crystal & space group & method & result \\
\hline
Tl₂Pb(SeO₄)₂ & R3̄m, No. 166 & HSE06 & electronic contribution to the dielectric constant 3.83; refraction index 1.96; birefringence 0.002; R (below Eg) 0.105; electronic polarisability 24.1 Å³ per formula unit \\
ZnPdTeO₆ & P3̄1c, No. 163 & r²SCAN & electronic contribution to the dielectric constant 5.87; ionic dielectric constant 7.39; refraction index 2.42; birefringence 0.486; R (below Eg) 0.173; electronic polarisability 14.8 Å³ per formula unit \\
MoSeS (molybdenum sulfide selenide) & P3̄m1, No. 164 & HSE06 & electronic contribution to the dielectric constant 12.0; refraction index 3.46; birefringence 1.446; R (below Eg) 0.304; electronic polarisability 10.9 Å³ per formula unit \\
Ba2NdMoO6 & P-1 & r2SCAN+U and HSE06 & electronic contribution to the dielectric constant 4.58; ionic dielectric constant 34.9; refraction index 2.14; birefringence 0.032; R (below Eg) 0.132; electronic polarisability 20.4 Å³ per formula unit \\
BiMg2CrO6 & Cmcm & HSE06 & electronic contribution to the dielectric constant 3.69; refraction index 1.92; birefringence 0.161; R (below Eg) 0.099; electronic polarisability 14.9 Å³ per formula unit \\
HoVO3 & Pnma & r2SCAN+U and HSE06 & electronic contribution to the dielectric constant 4.67; ionic dielectric constant 13.6; refraction index 2.16; birefringence 0.065; R (below Eg) 0.135; electronic polarisability 7.28 Å³ per formula unit \\
Mn2VF6 & P42/mnm & r2SCAN+U and HSE06 & electronic contribution to the dielectric constant 2.32; ionic dielectric constant 3.74; refraction index 1.52; birefringence 0.022; R (below Eg) 0.043; electronic polarisability 8.51 Å³ per formula unit \\
Li₂MnO₂ & P3̄m1, No. 164 & r2SCAN+U and HSE06 & electronic contribution to the dielectric constant 3.44; ionic dielectric constant 9.65; refraction index 1.86; birefringence 0.039; R (below Eg) 0.090; electronic polarisability 4.91 Å³ per formula unit \\